PBE+D3(BJ) run on trigonal ZrSSe in P3m1, ultrathin sheet, 2-layer-thick film finished: cleavage energy E_cl = 0.45 J m-2
PBEsol run on monoclinic SnPtS2Se2 in Pm, ultrathin sheet, 1-layer (remark: doubtful: it includes the strain energy of another functional's geometry) finished: cleavage energy E_cl = 0.15 J m-2